DFT results

formula  symmetry  functional  result
Ag3FeF8  P1, triclinic  r2SCAN+U  nearest neighbours (Fe–F) 1.89 Å; nearest neighbours (Ag–F) 2.11 Å
TlCaCo2Br8  P-1, triclinic  r2SCAN+U+rVV10  nearest neighbours (Co–Br) 2.39 Å; nearest neighbours (Ca–Br) 2.85 Å; nearest neighbours (Tl–Br) 3.43 Å
γ1-Cu9Ga4  -  r2SCAN  nearest neighbours (Cu–Cu) 2.45 Å; nearest neighbours (Cu–Ga) 2.45 Å
Y3Pd5Al  Imma, orthorhombic  r2SCAN  nearest neighbours (Pd–Al) 2.47 Å; nearest neighbours (Y–Pd) 2.85 Å